Calculated properties

According to HSE, Li on Sr's site in SrAl2GeO6 (space group C2/c) (remark: further charges may be stable) has a (0/-1) CTL above the VBM of 0.66 eV and a (0/-1) CTL below the CBM of 4.96 eV. At the r²SCAN level, the Pb_Si defect in amorphous Si₄₀N₄₀O₂₀ (site-to-site average) (remark: the same calculation in HSE06 failed its lab check in oxides; a learned potential made the glass) shows a (+1/0) CTL above the VBM of -0.20 eV, a (0/-1) CTL above the VBM of 1.59 eV, a (-1/-2) CTL above the VBM of 1.41 eV and a (0/-2) CTL above the VBM of 1.50 eV.